DFT results

| Compound | Space group | Theory | Result |
|---|---|---|---|
| SrZn | Pnma | DFT (r2SCAN) | unit cell volume 251.6 Å³; number of atoms in the cell 8; volume per atom 31.45 Å³ |
| beta-Li2TiO3 | C2/c | DFT (r2SCAN) | unit cell volume (48 atoms) 421.4 Å³ |
| InB3As4 | P-4m2 | hybrid DFT (HSE06) | unit cell volume 133.0 Å³; number of atoms in the cell 8; volume per atom 16.62 Å³ |
| WSi | Cmmm | DFT-PBEsol | cell volume V 56.88 Å³; number of atoms in the cell 4; volume per atom 14.22 Å³ |
| FeCo2 | I4/mmm | DFT-PBE | unit cell volume 67.08 Å³; number of atoms in the cell 6 |
| NbHfCN | I-4m2 | HISS | cell volume 181.5 Å³; number of atoms in the cell 16 |
| Zn3Pb5Se4Te4 | Cm | AM05 | conventional cell volume (32 atoms) 1101 Å³; volume per atom 34.41 Å³ |
| NiCu2Ru | P4/mmm | PET-OMat-S (machine-learned potential) | unit cell volume (Z = 1) 48.93 Å³ |